Computed values

LaScRuO6 [No. 149] | HSE06 | theoretical smallest direct gap: 0.87 eV
PbFCl-type NdSeF | HSE06 | Seebeck coefficient S (undoped, DOS scattering, 900 K): -853 μV/K
SrCa2SbN [No. 123], at 600 K | r2SCAN | third-order anharmonic force in classically sampled thermal configurations as a percent of the harmonic force: 20 | percentage contribution of four-phonon processes to the scattering of heat-carrying phonons: 23 | 100 × κ_C/(κ_P + κ_C): 11
V2O3(SeO3)2 [P21/c], Mo on V's site, site 4e at 0.04 0.17 0.43 | r2SCAN+rVV10 with HSE06 band edges | E_ZPL (hole capture, initial charge 0): 2.44 eV | mean energy of the phonons coupled to hole capture by a centre of charge 0: 85 meV | PL peak position for radiative hole capture by the 0 charge state: 2.01 eV
F-43m InAs(110) on F-43m BAs(110) | r2SCAN+rVV10 with HSE06 band edges | ΔE_v (InAs relative to BAs): -0.517 eV | ΔE_c (InAs relative to BAs): -1.98 eV
CsPuBr2Cl6 [No. 2] | r2SCAN+U | minimum Br–Br interatomic distance: 2.34 Å | distance between the nearest plutonium and chlorine atoms: 2.51 Å | distance between the nearest cesium and chlorine atoms: 3.51 Å
CuOs2F12 [No. 2] | r2SCAN+U+rVV10 | average volume of copper atoms by Bader partitioning: 8.7 Å³ | average volume of osmium atoms by Bader partitioning: 10.4 Å³ | average volume of fluorine atoms by Bader partitioning: 13.3 Å³
Co3CuAl2 [No. 99], -3% biaxial strain in the (001) plane | PBEsol+SOC | density of electronic states g(E) within roughly 0.2 eV on either side of the Fermi level: 0.765 states/eV per atom | largest single-site spin moment (m_max): 1.307 μB | largest absolute orbital contribution to an atom's magnetic moment: 0.048 μB
TiPoO4 [No. 52] | r2SCANh | theoretical smallest direct gap: 3.72 eV | bandgap calculated with spin–orbit coupling (SOC): 3.03 eV | mass per unit volume: 7.34 g/cc | signed distance to the hull of all other phases (positive above): 29 meV per atom
PrEr3S6 [No. 11] | r2SCAN | volume: 23 A^3/atom
Ba4Au3Bi [No. 139] | r2SCAN | bare plasma frequency ω_pl: 2.80 eV | rms electron group velocity at E_F: 3.98 ×10⁵ m/s | figure of merit ρ_0λ: 25.9 ×10⁻¹⁶ Ω m² | minimum plasma energy ħω_p: 2.62 eV | ħω_p (max): 2.89 eV | ρ × λ (best axis): 22.6 ×10⁻¹⁶ Ω m²
ZrTiCr2Ge2 [No. 189] | r2SCAN | net spin moment: 0.6 μ_B/atom
antiperovskite Ca3SnO, vacant calcium site (Va_{Ca}), in the growth that favours it most | r2SCAN with HSE06 band edges | formation energy (charge 0, Fermi level at VBM): 0.82 eV | formation energy (charge -1, Fermi level at VBM): 0.83 eV | formation energy (charge -2, Fermi level at VBM): 0.84 eV
V11Ir [No. 71] | r2SCAN | real permittivity ε′ at 633 nm: 0.80 | imaginary relative permittivity (2nk) at 633 nm: 27
Ni3Ga2Al [No. 123] | r2SCAN | average volume of nickel atoms by Bader partitioning: 13.9 Å³ | average volume of gallium atoms by Bader partitioning: 11.9 Å³ | average volume of aluminum atoms by Bader partitioning: 5.8 Å³
NbSeCl3 [No. 13] | r2SCAN+rVV10 | G-modulus: 7.9 GPa | Young modulus: 20.6 GPa | Poisson's ratio: 0.31 | mass per unit volume: 3.73 g/cc | bulk modulus of elasticity: 16.3 GPa | elastic anisotropy index Aᵁ: 8.3
YPdP [No. 194] | r2SCAN | bare intraband plasma frequency ħω_p: 2.97 eV | smallest principal Drude plasma energy ħω_p: 2.70 eV | first (lowest) plasmon energy: 16.93 eV | solar absorptance of an opaque sample: 56 % | visible light transmission (VLT) through a 10 nm film: 27 % | hyperbolic bandwidth: 0.01 eV
SmNi2Ge2 [No. 139] | r2SCAN | bare plasma frequency ω_pl: 4.81 eV | rms electron group velocity at E_F: 4.88 ×10⁵ m/s | figure of merit ρ_0λ: 11.5 ×10⁻¹⁶ Ω m² | minimum plasma energy ħω_p: 4.36 eV | ħω_p (max): 5.60 eV | ρ × λ (best axis): 9.60 ×10⁻¹⁶ Ω m²
Sc4WRu5 [No. 83], (130) slab | r2SCAN | vacuum work function: 4.2 eV
YMg5Rh [No. 63], (001) slab, outermost layer a half layer of Mg, subsurface Mg and Mg | r2SCAN | outward displacement of the outermost Mg atoms relative to the slab centre: -0.25 Å
HAs2PO6 [No. 14] | HSE06 | theoretical smallest direct gap: 5.72 eV | bandgap calculated with spin–orbit coupling (SOC): 5.43 eV
C6H8N2NiO4S [Cmcm] | r2SCAN+rVV10 | avg. Bader charge (N): -1.19 e | avg. Bader charge (H): 0.26 e | avg. Bader charge (Ni): 1.28 e | avg. Bader charge (C): 0.10 e | avg. Bader charge (O): -1.41 e | avg. Bader charge (S): 4.05 e
AlSe [P63/mmc] | r2SCAN+rVV10 and r2SCAN | vibrational frequency with the highest IR intensity: 298 1/cm | intensity of the strongest IR band: 422 km/mol | sum of infrared (IR) band intensities: 464 km/mol | highest polar longitudinal optical phonon frequency: 349 1/cm
AgAu2 [No. 164], (01-12) slab | r2SCAN | γ_surf: 1.0 J/m^2